Calculated properties

DFT (r2SCAN) predicts that Sr5ZnIn4 (P4/mmm) has a formation energy of -0.46 eV per atom. hybrid DFT (HSE06) predicts that the (11-20) surface plane of α-uranium oxytetrafluoride (F-terminated, with UOF<sub>2</sub> beneath, from the bulk band edges) has a surface electron affinity of 6.84 eV. r²SCAN+U predicts that Co<sub>3</sub>FeO<sub>8</sub> (Cc) has a site moments (Fe) of 3.55 μB. DFT (r2SCAN) gives HfVRh<sub>4</sub>Zn<sub>2</sub> (P4/mmm) a mean Bader charge (Hf) of 1.73 e, a mean Bader charge (V) of 1.27 e, a mean Bader charge (Rh) of -0.89 e and a mean Bader charge (Zn) of 0.28 e.